{"compound": "Co₁₁Lu₃B₄", "space_group": "P6/mmm, hexagonal", "method": "r²SCAN", "volume of the unit cell [Å³]": 206.6, "number of formula units Z": 1}
{"compound": "Fe₂Zr₃Ge₃", "space_group": "Cmcm, orthorhombic", "method": "r²SCAN", "volume of the unit cell (Z = 4) [Å³]": 541.8}
{"compound": "Mg4As2S", "space_group": "P4/mmm", "method": "MACE-MPA-0 (machine-learned potential)", "volume of the unit cell [Å³]": 155.6, "number of atoms in the cell": 7}
{"compound": "Sn₄Fe", "space_group": "I4/mmm, tetragonal", "method": "HSE12s", "volume of the unit cell [Å³]": 225.4, "number of formula units Z": 2, "volume per atom [Å³]": 22.54}
{"compound": "Cu₂Pt₃", "space_group": "R3̄m, rhombohedral", "method": "PET-OMAD-S (machine-learned potential)", "volume of the unit cell (hexagonal axes) [Å³]": 206.4, "number of atoms in the cell": 15, "volume per atom [Å³]": 13.76}
{"compound": "NbZr₂Li₂N₄", "space_group": "R3̄m, rhombohedral", "method": "r²SCAN", "volume of the unit cell (hexagonal axes, 27 atoms) [Å³]": 287.0, "volume per atom [Å³]": 10.63}
{"compound": "MnCo4Ge6", "space_group": "I-42m", "method": "r²SCAN", "volume of the unit cell [Å³]": 317.0, "number of formula units Z": 2}
{"compound": "RuNbTi₂", "space_group": "P4/nmm, tetragonal", "method": "r²SCAN", "volume of the unit cell [Å³]": 126.9, "number of formula units Z": 2}
{"compound": "Sn₄Sr₃Sb", "space_group": "I4/mcm, tetragonal", "method": "r²SCAN+rVV10", "volume of the unit cell [Å³]": 1008, "number of atoms in the cell": 32}
{"compound": "CdSnS₂", "space_group": "P4/mmm, tetragonal", "method": "MACE-MPA-0 (machine-learned potential)", "volume of the unit cell (4 atoms) [Å³]": 91.49}
{"compound": "Cu₆Co", "space_group": "R3̄m, rhombohedral", "method": "MEAM (force field)", "volume of the unit cell (hexagonal axes, Z = 3) [Å³]": 246.3}
{"compound": "Li₃P", "space_group": "Fm3̄m, cubic", "method": "r²SCAN+rVV10", "volume of the unit cell [Å³]": 207.2, "number of formula units Z": 4, "volume per atom [Å³]": 12.95}
{"compound": "Fe₂MnTlBr₈", "space_group": "Cm, monoclinic", "method": "r²SCAN+U+rVV10", "volume of the unit cell (24 atoms) [Å³]": 745.0}
{"compound": "NaLi3Sr2Se4", "space_group": "Cm", "method": "PET-MAD-S 1.6 (machine-learned potential)", "volume of the unit cell [Å³]": 488.6, "number of formula units Z": 2}
{"compound": "CaIrO3", "space_group": "Cmcm", "method": "PBEsol", "remark": "doubtful", "volume of the unit cell (Z = 4) [Å³]": 222.8, "volume per atom [Å³]": 11.14}
{"compound": "Al₃Co₂Mo", "space_group": "P4/mmm, tetragonal", "method": "r²SCAN", "volume of the unit cell (Z = 1) [Å³]": 75.16}
{"compound": "MnMgSi", "space_group": "P4/nmm, tetragonal", "method": "rev-vdW-DF2", "volume of the unit cell [Å³]": 91.56, "number of formula units Z": 2, "volume per atom [Å³]": 15.26}
{"compound": "WSnTiO₇", "space_group": "P2₁/c, monoclinic", "method": "r²SCAN+rVV10", "volume of the unit cell [Å³]": 457.6, "number of formula units Z": 4}
{"compound": "SnZn₂CdSr", "space_group": "Imm2, orthorhombic", "method": "N12", "volume of the unit cell [Å³]": 231.8, "number of atoms in the cell": 10, "volume per atom [Å³]": 23.18}
{"compound": "TlMn₂SbTe", "space_group": "P4mm, tetragonal", "method": "r²SCAN", "volume of the unit cell [Å³]": 164.0, "number of atoms in the cell": 5}
{"compound": "CuAu-type In₀.₅Ga₀.₅As", "method": "r²SCAN", "volume of the unit cell (4 atoms) [Å³]": 102.1}
{"compound": "Ru₄MoNb₃", "space_group": "Pmmm, orthorhombic", "method": "PBEsol", "volume of the unit cell (Z = 1) [Å³]": 121.8}
{"compound": "Be4Te3O", "space_group": "P-43m", "method": "r²SCAN", "volume of the unit cell [Å³]": 141.7, "number of atoms in the cell": 8}
{"compound": "Co₂MgSrGe₂", "space_group": "P3̄m1, trigonal", "method": "r²SCAN", "volume of the unit cell [Å³]": 110.5, "number of formula units Z": 1}
{"compound": "fluorite-type NiSi₂", "method": "SevenNet-0 (machine-learned potential)", "volume of the unit cell [Å³]": 160.8, "number of atoms in the cell": 12}
{"compound": "PuSrBr₆", "space_group": "R3̄, rhombohedral", "method": "r²SCAN+U", "volume of the unit cell (hexagonal axes, 24 atoms) [Å³]": 874.1, "volume per atom [Å³]": 36.42}
{"compound": "Nb₂BaAg₂O₇", "space_group": "I4/mmm, tetragonal", "method": "MACE-MPA-0 (machine-learned potential)", "volume of the unit cell [Å³]": 357.3, "number of atoms in the cell": 24, "volume per atom [Å³]": 14.89}
{"compound": "WSnO₄", "space_group": "I4₁md, tetragonal", "method": "r²SCAN", "volume of the unit cell [Å³]": 290.2, "number of formula units Z": 4, "volume per atom [Å³]": 12.09}
{"compound": "C₄H₁₀N₄O₂", "space_group": "P1̄, triclinic", "method": "PET-OMat-S+D3(BJ) (machine-learned potential)", "volume of the unit cell [Å³]": 333.0, "number of atoms in the cell": 40}
{"compound": "RhSbS", "space_group": "P2₁3, cubic", "method": "r²SCAN+rVV10", "volume of the unit cell [Å³]": 221.2, "number of formula units Z": 4}
{"compound": "InNbErC", "space_group": "P6₃mc, hexagonal", "method": "PBE", "volume of the unit cell (8 atoms) [Å³]": 148.0, "volume per atom [Å³]": 18.50}
{"compound": "GaNb₃", "space_group": "Pmmn, orthorhombic", "method": "r²SCAN+SOC", "volume of the unit cell (Z = 2) [Å³]": 138.5}